We ran Boltzmann equation in r²SCAN+rVV10 on PbS2 (lead(IV) sulfide) (#164) and found that its relative coherence contribution to the lattice thermal conductivity at 300 K (BTE, r2SCAN) is 2.12 %, its lattice thermal conductivity anisotropy ratio κ_max/κ_min at 300 K (BTE, r2SCAN) is 4.37, its κ_lat along the lowest-conductivity axis (T = 300 K, BTE, r²SCAN) is 1.26 W/(m·K), its average phonon linewidth-to-frequency ratio at 300 K from the Boltzmann transport equation with r2SCAN is 3.74 % and its r²SCAN+rVV10 κl,avg at T = 300 K is 4.1 W/(m·K).
We ran DFT (r2SCAN) on In3Ga2 (#15) and found that its N(EF) is 0.39 per eV per atom.
When Sr2CaAg6 (#191) is calculated with DFT (r2SCAN), the average Bader volume per Sr atom is 20.0 Å^3, the average Bader volume per Ca atom is 15.7 Å^3 and the average Bader volume per Ag atom is 28.9 Å^3.
When La2Cu3SnGe4 (#115) is calculated with DFT (r2SCAN), the N(EF) is 0.24 per eV per atom.
When MgPd2Zn2Ga2 (R-3m) is calculated with DFT (r2SCAN), the ħω_p (intraband, unscreened) is 7.13 eV, the minimum Drude plasma frequency over polarization directions is 4.30 eV, the lowest plasmon frequency is 14.25 eV, the plasmonic quality factor −ε1/ε2 at 633 nm is 0.30, the αs (opaque sample) is 30 % and the visible light transmittance of a 10 nm film is 22 %.
We ran r²SCAN with HSE06 band edges on Mg(In) in ScInO3 (#148) (remark: further charges may be stable) and found that its zero-phonon line for electron capture in charge state 0 is 3.84 eV, its E_rel (e⁻ capture at q = 0) is 1.13 eV, its mean energy of the phonons coupled to electron capture by a center of charge 0 is 53 meV, its S (Huang–Rhys, lower bound) for e⁻ capture at q = 0 is 21.5, its classical barrier for electron capture by multiphonon emission at a center of charge 0 is 1.62 eV and its emission peak energy for radiative electron capture in charge state 0 is 2.71 eV.
When Y2Mn3FeSi4 (#115) (strained +1.5% in shear between [001] and [110]) is calculated with EV93, the density of states N(E) averaged over approximately EF ± 0.2 eV is 0.513 states/eV per atom, the spin polarization ratio near the Fermi energy is -20.44 % and the highest spin magnetic moment among all atomic sites is 2.149 Bohr magnetons.
We ran DFT (r2SCAN) on NaAg2GaF8 (C2/m) and found that its asymptotic Curie temperature is -35 K.
When the (2 1 0) face of Lu2TiO5 (#62) (terminated by 4 O over O, from the bulk band edges) is calculated with DFT (r2SCAN), the E_vac − E_CBM is 2.91 eV.
We ran DFT (r2SCAN) on diaspore-type scandium oxyhydroxide and found that its hole eff. mass (a direction) is 1.9 m_e, its m*h,b is 2.4 m_e and its m*h,∥c is 3.0 m_e.
We ran DFT (r2SCAN) on Y6CoGa2 (#189) and found that its yttrium 4d occupation number per atom is 2.0, its occupied Y 4d band center relative to the Fermi level is -1.36 eV, its cobalt 3d occupation number per atom is 7.9, its occupied Co 3d band center relative to the Fermi level is -1.80 eV, its gallium 4s occupation number per atom is 1.2 and its occupied Ga 4s band center relative to the Fermi level is -6.03 eV.
We ran DFT (r2SCAN) on SrY2S3 (#164) and found that its stiffness matrix element C11 is 135 GPa, its stiffness matrix element C12 is 45.6 GPa, its stiffness matrix element C13 is 57.0 GPa, its stiffness matrix element C33 is 131 GPa, its stiffness matrix element C44 is 66.2 GPa and its stiffness matrix element C14 is 26.4 GPa.
We ran DFT (PBEsol) on the (110) surface of HgZnSSe (P2221) (4.1 Å film) and found that its calculated E_gap is 1.80 eV.
When a film of MgF2 (100) on Ca4P2O (001) is calculated with r²SCAN+rVV10 with HSE06 band edges, the hole barrier from MgF2 into Ca4P2O is -6.10 eV and the electron barrier from Ca4P2O into MgF2 is 1.50 eV.
We ran DFT (r2SCAN) on La4GaSnO (Cmcm) and found that its ħω_p (intraband, unscreened) is 2.05 eV, its minimum Drude plasma frequency over polarization directions is 1.88 eV, its lowest plasmon frequency is 8.44 eV, its αs (opaque sample) is 49 %, its visible light transmittance of a 10 nm film is 31 % and its spectral width of the indefinite-permittivity range is 0.00 eV.
When Fr4TeSe (#123) is calculated with hybrid DFT (HSE06), the calculated E_gap is 2.09 eV.
When V(PO4)F (P-1) is calculated with r²SCAN+U, the stiffness matrix element C11 is 182 GPa, the stiffness matrix element C12 is 14.0 GPa, the stiffness matrix element C13 is 39.2 GPa, the stiffness matrix element C22 is 151 GPa, the stiffness matrix element C23 is 28.3 GPa and the stiffness matrix element C33 is 160 GPa.
When ZnGeAsP (#24) (T = 300 K) is calculated with DFT (r2SCAN), the phonon thermal conductivity along the a axis is 22 W/(m·K), the lattice thermal conductivity along the b axis is 24 W/(m·K) and the κL,c is 22 W/(m·K).
We ran r²SCAN+U+rVV10 on Rb2WBr4F2 (#12) and found that its average Bader volume per Rb atom is 27.7 Å^3, its average Bader volume per W atom is 13.3 Å^3, its average Bader volume per Br atom is 35.6 Å^3 and its average Bader volume per F atom is 17.1 Å^3.
We ran HSE06+SOC on RhSbS4 (#12) and found that its intrinsic conductivity normalised by the relaxation time τ at 900 K is 0.00036 ×10¹⁸ per Ω m s.
We ran DFT (r2SCAN) on RuCoPbO6 (P-31c) and found that its density of states N(E) averaged over approximately EF ± 0.4 eV is 0.380 states/eV per atom, its spin polarization ratio near the Fermi energy is 57.59 %, its highest spin magnetic moment among all atomic sites is 1.169 Bohr magnetons and its E − E(P312 ordering) is -0.793 meV/atom.
When LaGa (#221) is calculated with DFT (PBEsol), the volume is 25.5 A^3/atom.
We ran SevenNet-l3i5 (machine-learned potential) on Ti3RhNi2 (#123) and found that its lowest ω_opt(Γ) (< 0 if imaginary) is 67.98 cm^-1.
When Ru5GaAl4 (#123) is calculated with DFT (r2SCAN), the shear elastic modulus is 115 GPa, the elastic modulus (E) is 295 GPa, the ν is 0.28, the density is 8.52 g/cm³, the K is 223 GPa and the universal elastic anisotropy index is 0.19.
When the (1 0 0) face of SrLaRh4 (#216) (terminated by half a plane of La over 2 Rh) is calculated with DFT (r2SCAN), the outward relaxation of surface La atoms relative to the slab center is -0.41 Å.
When EuCl2F (C2/c) is calculated with DFT (r2SCAN), the m(Eu) is 5.98 Bohr magnetons and the m(Cl) is -0.09 Bohr magnetons.
We ran r²SCAN+U on MnNbO4 (Cc) and found that its volume is 11.2 A^3/atom.
When interstitial Si in Al2SiO5 (Pnnm) is calculated with r²SCAN with HSE06 band edges, the unpaired electron count at charge +4 is 0.00, the unpaired electron count at charge +2 is 0.00, the unpaired electron count at charge +1 is 1, the unpaired electron count at charge 0 is 0.00, the unpaired electron count at charge -1 is 1 and the unpaired electron count at charge -2 is 2.
We ran DFT (r2SCAN) on MgTiAuIn (P4mm) and found that its Ti-site μ_spin magnitude (incl. SOC) is 0.84 Bohr magnetons.
When CsPbAsO4 (#11) is calculated with hybrid DFT (HSE06), the calculated E_gap is 4.73 eV.
We ran DFT (r2SCAN) on the 193Ir Mössbauer spectrum of CaIrIn6 (#123) and found that its δ(Ir) relative to metallic Ir is -0.31 mm/s.
When AgAlGeO4 (#82) is calculated with DFT (r2SCAN), the hydrostatic pressure coefficient of the energy gap is -18.2 meV/GPa, the calculated band-gap deformation potential dE_g/d ln V is 1.43 eV, the calculated direct band gap deformation potential ∂Eg,dir/∂ln V is 0.36 eV and the K is 78.5 GPa.